Pb2HfNbO6 (No. 123)
functional: SevenNet-0 (machine-learned potential)
unit cell volume: 141.5 Å³
number of formula units Z: 1
volume per atom: 14.15 Å³

lanthanum palladium antimonide LaPd<sub>4</sub>Sb (Cmmm)
functional: r²SCAN
volume of the conventional unit cell: 233.8 Å³
number of atoms in the cell: 12

scheelite lanthanum niobate
functional: PET-OMAD-S (machine-learned potential)
unit-cell volume (Z = 4): 341.6 Å³
volume per atom: 14.23 Å³

magnesium silicon nitride (P4<sub>1</sub>2<sub>1</sub>2)
functional: r²SCAN
unit cell volume: 173.6 Å³
number of atoms in the cell: 16

rock-salt lanthanum monosulfide
functional: r²SCAN
unit cell volume (Z = 4): 204.2 Å³
volume per atom: 25.52 Å³

sodium silver thallium sulfide Na<sub>2</sub>AgTl<sub>3</sub>S<sub>6</sub> (C2/m)
functional: GGA-PBEsol
volume of the unit cell: 507.9 Å³
number of formula units Z: 2

WTi<sub>3</sub>P<sub>2</sub>O<sub>12</sub> (R-3c)
functional: HSE
cell volume (hexagonal axes): 1635 Å³
number of formula units Z: 6

ZnCdAsBr<sub>7</sub> (P6<sub>3</sub>mc)
functional: r2SCAN+D4
unit cell volume (20 atoms): 662.2 Å³